{"formula": "MnCo5Pt2", "sg": "I4/mmm", "xc": "r2SCAN+rVV10", "conventional cell volume (Z = 2) [Å³]": 199.3, "volume per atom [Å³]": 12.46}
{"formula": "Sm6IrO12", "sg": "R-3", "xc": "r2SCAN meta-GGA", "remark": "doubtful: the cell isn't fully relaxed", "conventional cell volume (hexagonal axes, 57 atoms) [Å³]": 813.0, "volume per atom [Å³]": 14.26}
{"formula": "Cs2PdF3Br", "sg": "Amm2", "xc": "GGA-PBEsol", "conventional cell volume [Å³]": 360.2, "number of atoms in the cell": 14}
{"formula": "Cs3SrMg2H9", "sg": "P-3m1", "xc": "r2SCAN meta-GGA", "conventional cell volume (15 atoms) [Å³]": 257.9}